Calculated properties

strained cells' stresses (r²SCAN+rVV10) predicts that NbI2Br2 [Immm] has a longitudinal modulus used as AMSET input of 33 GPa.

strained cells' stresses (r²SCAN+rVV10) gives CdAg2SiTe4 [I-4] a longitudinal modulus used as AMSET input of 66 GPa.

strained cells' stresses (r²SCAN) gives TlCuHfS3 [Cmcm] (temperature: 900, bands: hse06, carriers: holes, doping: 19) a longitudinal modulus used as AMSET input of 87 GPa.

strained cells' stresses (r²SCAN) predicts that MgTe2 [Pnnm] (temperature: 900, bands: hse06, carriers: electrons, doping: 19) has a longitudinal modulus used as AMSET input of 67 GPa.

strained cells' stresses (r²SCAN+rVV10) predicts that LiAlGe6 (lithium aluminum germanide) [P-1] (temperature: 900, bands: hse06, carriers: holes, doping: 19) has a longitudinal modulus used as AMSET input of 134 GPa.

strained cells' stresses (r²SCAN+rVV10) gives PoSe2 [P-3m1] (temperature: 600, bands: hse06, carriers: holes, doping: 19) a longitudinal modulus used as AMSET input of 53 GPa.